Computed values

Q: What does GGA-PBE give for Lu2V3Ge4 [P21/c]?
A: The cell volume is 302.6 Å³, the number of atoms in the cell is 18 and the volume per atom is 16.81 Å³.

Q: What does r²SCAN give for eskolaite (Cr2O3)?
A: The unit cell volume (hexagonal axes, 30 atoms) is 288.9 Å³ and the volume per atom is 9.630 Å³.

Task: estimate the r²SCAN result for Be6SiC4 [R3m].
Answer: unit cell volume (hexagonal axes) 250.1 Å³, number of formula units Z 3 and volume per atom 7.580 Å³

Task: estimate the r²SCAN result for Ca8Ag2Au [C2/m].
Answer: cell volume V (22 atoms) 754.8 Å³

Task: estimate the r²SCAN result for the Ta-V-Cr-Rh compound Ta2V2CrRh [Pm].
Answer: conventional cell volume 87.67 Å³ and number of formula units Z 1

Q: What does HSE06 give for HfMgLaSrO5F [P2_1]?
A: The unit cell volume (Z = 2) is 266.0 Å³ and the volume per atom is 13.30 Å³.

Q: What does r²SCAN give for the Cr-Pt-Pb compound CrPt6Pb [P4/mmm]?
A: The unit cell volume (Z = 1) is 128.5 Å³.

Q: What does r²SCAN+rVV10 give for OsBi24As7S48 [P1]?
A: The unit-cell volume is 2037 Å³, the number of formula units Z is 1 and the volume per atom is 25.46 Å³.

Task: estimate the GGA-PBE result for Pd.
Answer: unit-cell volume (4 atoms) 61.22 Å³

Q: What does GGA-PBEsol give for TiTaMo2 [Imm2]?
A: The unit cell volume (Z = 2) is 127.4 Å³.

Task: estimate the r²SCAN result for the K-Cu-Au compound K3Cu2Au12 [Cmmm].
Answer: unit-cell volume 720.1 Å³, number of formula units Z 2 and volume per atom 21.18 Å³

Task: estimate the MACE-MPA-0 (machine-learned potential) result for the scandium aluminum oxide ScAlO3 [R3m].
Answer: unit-cell volume (hexagonal axes, Z = 3) 159.1 Å³